crystal, space group, theory, result
RuCoCuGa, #99, DFT-r2SCAN, cell volume (Z = 1) 49.38 Å³
cubic BaTiO3, Pm-3m, DFT-PBEsol, cell volume V (5 atoms) 63.15 Å³
GdZnAlGe2, P3m1, DFT-r2SCAN, volume of the conventional unit cell 103.6 Å³; number of formula units Z 1
Cu2S, Pn-3m, DFT (LDA), volume of the conventional unit cell 112.1 Å³; number of atoms in the cell 6
MgRuNiAl, #216, DFT-PBEsol, unit cell volume 209.7 Å³; number of atoms in the cell 16; volume per atom 13.11 Å³
Mn3Al, Pm-3m, DFT-PBEsol, unit-cell volume (4 atoms) 46.37 Å³
cubic GaAs, -, PBE+D3(BJ), conventional cell volume (8 atoms) 185.4 Å³; volume per atom 23.17 Å³
LiCuGe, P4/nmm, DFT-r2SCAN, volume of the unit cell 94.80 Å³; number of atoms in the cell 6; volume per atom 15.80 Å³
Co₉Ge, #65, DFT-r2SCAN, unit cell volume (Z = 2) 222.2 Å³
rutile TiO2, P42/mnm, r2SCAN+rVV10, unit cell volume (Z = 2) 62.04 Å³; volume per atom 10.34 Å³
Mg₃Rh₃Sn, #160, DFT-r2SCAN, "unit cell volume (hexagonal axes, 21 atoms) 361.2 Å³; volume per atom 17.20 Å³"
ZrHfCN, #119, HISS, unit cell volume 194.3 Å³; number of atoms in the cell 16
Hf₂TiO₆, #15, DFT-r2SCAN, unit cell volume (36 atoms) 391.3 Å³
Li2Cu4AlAsCl, P4/nmm, DFT-r2SCAN, volume of the unit cell (Z = 2) 261.7 Å³; volume per atom 14.54 Å³
Y5Ir2O12, C2/m, DFT-r2SCAN, volume of the unit cell 503.1 Å³; number of atoms in the cell 38
Ce₂Mn₂Cu₆Zn₉, #166, DFT-PBE, cell volume V (hexagonal axes) 878.9 Å³; number of atoms in the cell 57
MgAgP, F-43m, DFT-HSE06, unit cell volume 228.1 Å³; number of atoms in the cell 12
RuAsP, #31, PET-MAD-S 1.6+D3(BJ) (machine-learned potential), unit cell volume 92.91 Å³; number of atoms in the cell 6; volume per atom 15.48 Å³
FeAl₄, #87, PET-OMat-S (machine-learned potential), volume of the conventional unit cell 141.5 Å³; number of formula units Z 2
Ba2Al, C2/m, DFT-r2SCAN, volume of the conventional unit cell (12 atoms) 593.8 Å³; volume per atom 49.48 Å³
Sc₃IrGa₂AlGe₂, #38, DFT-r2SCAN, conventional cell volume 312.3 Å³; number of formula units Z 2
Ti2Ta3W, P-1, DFT-r2SCAN, cell volume V 207.6 Å³; number of formula units Z 2; volume per atom 17.30 Å³
CdIn₂GeN₄, #121, DFT-r2SCAN, volume of the unit cell (Z = 2) 229.0 Å³
Rb₂Cs₂Se₃S₃, #8, PBE+D3(BJ), unit cell volume 666.8 Å³; number of formula units Z 2